Computed values

With r²SCAN, we obtain for LaAgSi (P-6m2) a conventional cell volume of 71.46 Å³, a number of formula units Z of 1 and a volume per atom of 23.82 Å³. Calculations on TiV₂Ru (F4̄3m, #216) with HSE06 yield a conventional cell volume (Z = 4) of 217.9 Å³ and a volume per atom of 13.62 Å³. With r²SCAN, we obtain for MgGaO(PO₄) (C2/m, #12) a conventional cell volume (Z = 4) of 378.2 Å³. With GGA-PBEsol, we obtain for CaAu₂Ge₂ (I4/mmm, #139) a conventional cell volume of 200.9 Å³ and a number of formula units Z of 2. With MACE-MPA-0 (machine-learned potential), we obtain for InGa₄P₂Sb₃ (R3m, #160) a conventional cell volume (hexagonal axes) of 818.5 Å³ and a number of atoms in the cell of 30. With MACE-MPA-0 (machine-learned potential), we obtain for VW (Cmmm, #65) a conventional cell volume (4 atoms) of 59.72 Å³ and a volume per atom of 14.93 Å³. Calculations on Ba2InTaO6 (Fm-3m) with HSE06 yield a conventional cell volume (40 atoms) of 569.8 Å³ and a volume per atom of 14.24 Å³. Calculations on Tm₂NdCo₁₁C₄ (P6/mmm, #191) with GGA-PBE yield a conventional cell volume of 208.3 Å³ and a number of atoms in the cell of 18. With r²SCAN, we obtain for TiNb4Sn (Cmmm) a conventional cell volume (Z = 2) of 220.4 Å³. With PET-OMAD-S (machine-learned potential), we obtain for Sc₅In₂N₇ (Immm, #71) a conventional cell volume (Z = 2) of 323.4 Å³. With MACE-MPA-0 (machine-learned potential), we obtain for HfTiGe₂Si₂ (C2, #5) a conventional cell volume of 192.0 Å³ and a number of atoms in the cell of 12. Calculations on W₄SSe₇ (Cm, #8) with r²SCAN+rVV10 yield a conventional cell volume of 490.5 Å³ and a number of formula units Z of 2. Calculations on Hg₅S₃Se₂ (R3m, #160) with PET-MAD-S 1.6 (machine-learned potential) yield a conventional cell volume (hexagonal axes) of 826.8 Å³ and a number of formula units Z of 3. Calculations on CuAlSeS (Cm) with r²SCAN yield a conventional cell volume (Z = 6) of 482.6 Å³. With r²SCAN, we obtain for La₂CuGa (Fm3̄m, #225) a conventional cell volume (16 atoms) of 413.9 Å³. With GGA-PBEsol, we obtain for BaZrGeO₅ (C2/c, #15) a conventional cell volume (Z = 4) of 475.9 Å³ and a volume per atom of 14.87 Å³. Calculations on MgZn₃Te₄ (P4̄3m, #215) with r²SCAN+SOC yield a conventional cell volume of 239.0 Å³ and a number of formula units Z of 1. With r²SCAN, we obtain for Cs₂AuRhCl₆ (Fm3̄m, #225) a conventional cell volume of 1046 Å³ and a number of atoms in the cell of 40. Calculations on Sb2OS2 (P4/nmm) with HSE06+D3 yield a conventional cell volume of 190.5 Å³ and a number of atoms in the cell of 10. With r²SCANh, we obtain for CsAs₃O₄Cl₂ (P1, #1) a conventional cell volume of 232.7 Å³ and a number of atoms in the cell of 10. With r²SCAN, we obtain for InCoS₂ (P6₃/mmc, #194) a conventional cell volume of 147.7 Å³ and a number of atoms in the cell of 8. Calculations on SrPd₄In₆ (I4̄2m, #121) with r²SCAN yield a conventional cell volume (Z = 2) of 495.2 Å³. Calculations on NiCu (Pm-3m) with r²SCAN yield a conventional cell volume (2 atoms) of 21.83 Å³. Calculations on ZrPt (Cmcm) with r²SCAN yield a conventional cell volume of 153.1 Å³ and a number of atoms in the cell of 8. Calculations on Zn₇BeSe₈ (F4̄3m, #216) with r²SCAN+rVV10 yield a conventional cell volume of 1393 Å³ and a number of atoms in the cell of 64. With HSE06+D3, we obtain for TlBi₄In₆AlS₁₈ (Pm, #6) a conventional cell volume (Z = 1) of 663.0 Å³ and a volume per atom of 22.10 Å³. Calculations on wurtzite ZnTe with PET-OMAD-S (machine-learned potential) yield a conventional cell volume (4 atoms) of 112.1 Å³. Calculations on C2INO (P-1) with r²SCAN+D3(BJ) yield a conventional cell volume (10 atoms) of 212.0 Å³ and a volume per atom of 21.20 Å³. Calculations on In₃Ga₂P₃As₂ (Imm2, #44) with GGA-PBEsol yield a conventional cell volume of 484.5 Å³ and a number of atoms in the cell of 20. Calculations on LiNi₂As₂ (I4/mmm, #139) with GGA-PBEsol yield a conventional cell volume of 150.4 Å³ and a number of atoms in the cell of 10. With PBE+D3(BJ), we obtain for Hf₃TiS₈ (P3̄m1, #164) a conventional cell volume of 247.9 Å³ and a number of formula units Z of 1. With GGA-PBE, we obtain for Pb₃S₂Se (Cm, #8) a conventional cell volume (12 atoms) of 338.0 Å³.